Computed values

Calculations on Cs2KTlCl6 [Fm-3m, #225] with HSE06 hybrid DFT yield a computed minimum vertical band gap of 3.779 eV.
Calculations on CdZn2S2Se [I-4m2, #119] (at a pressure of 1 GPa) with MS0 yield a computed minimum vertical band gap of 1.862 eV.